{"compound": "Au8Pd4Sr", "space_group": "I4/mmm", "method": "r²SCAN", "magnitude of CQ(Pd) [MHz]": 77.6, "highest nuclear quadrupole resonance frequency of palladium [MHz]": 22.0}